First-principles data

MVS predicts that YWAs₃ (space group P2₁/m) (biaxially strained by -1.5% in the (001) plane) has an onset of strong absorption (10 per μm) of 0.684 eV, a reflectance at 589 nm of 38.45 %, a refractive index at 589 nm of 2.692, an extinction coefficient at 589 nm of 1.966, a refractive index at 193 nm of 1.639 and an extinction coefficient at 193 nm of 1.593. hybrid DFT (HSE06) gives ZnCd2HgS4 (space group I-42m) an onset of strong absorption (10 per μm) of 3.538 eV, a reflectance at 589 nm of 19.49 %, a refractive index at 589 nm of 2.539, an extinction coefficient at 589 nm of 0.300, a refractive index at 193 nm of 2.692 and an extinction coefficient at 193 nm of 1.077. DFT-LDA gives tetragonal SrSnO₃ (space group I4/mcm) (pressure: 6 GPa) an onset of strong absorption (10 per μm) of 3.934 eV, a reflectance at 589 nm of 13.19 %, a refractive index at 589 nm of 2.140, an extinction coefficient at 589 nm of 0.000, a refractive index at 193 nm of 2.644 and an extinction coefficient at 193 nm of 0.535. r2SCAN-L gives HfZrSi₂C₄ (space group P3m1) an onset of strong absorption (10 per μm) of 1.111 eV, a reflectance at 589 nm of 26.97 %, a refractive index at 589 nm of 3.035, an extinction coefficient at 589 nm of 0.584, a refractive index at 193 nm of 2.374 and an extinction coefficient at 193 nm of 2.444.